First-principles data

[PBEsol+DMFT at 600 K with a fixed double counting, paramagnetic] orthorhombic TiMnSi₄ (#22), double counting: fixed, bands: pbesol, kelvin: 600: PM-state E_gap (DMFT) = 0.0 eV, m*/m_band (DMFT) = 1.67, Sommerfeld coefficient γ per formula unit from DMFT = 23.3 mJ/(mol K²), long-time local moment from DMFT = 0.70 μB, instantaneous on-site magnetic moment m_inst (DMFT) = 2 μB
[PBEsol+DMFT at 600 K with a fixed double counting, paramagnetic] orthorhombic Fe₃N₂S (#44), double counting: fixed, bands: pbesol, kelvin: 600: PM-state E_gap (DMFT) = 0.0 eV, m*/m_band (DMFT) = 3.20, Sommerfeld coefficient γ per formula unit from DMFT = 56.2 mJ/(mol K²), largest PM-state long-lived site magnetic moment along one axis calculated with DMFT = 1.72 μB, largest equal-time local moment ⟨m_z²⟩^(1/2) from dynamical mean-field theory (DMFT) = 2.46 μB
[PBEsol+DMFT at 600 K with a fixed double counting, paramagnetic] rhombohedral NiTi₆N₇ (#148): PM-state E_gap (DMFT) = 0.0 eV, m*/m_band (DMFT) = 2.96, Sommerfeld coefficient γ per formula unit from DMFT = 71.6 mJ/(mol K²), largest equal-time local moment ⟨m_z²⟩^(1/2) from dynamical mean-field theory (DMFT) = 1.46 μB, largest PM-state long-lived site magnetic moment along one axis calculated with DMFT = 1.25 μB
[PBEsol+DMFT at 600 K, paramagnetic] LaCr2Th2N6 (I4/mmm), double counting: following, bands: pbesol, kelvin: 600: PM-state E_gap (DMFT) = 0.0 eV, m*/m_band (DMFT) = 1.80, Sommerfeld coefficient γ per formula unit from DMFT = 25.2 mJ/(mol K²), largest PM-state long-lived site magnetic moment along one axis calculated with DMFT = 0.78 μB, largest equal-time local moment ⟨m_z²⟩^(1/2) from dynamical mean-field theory (DMFT) = 2.03 μB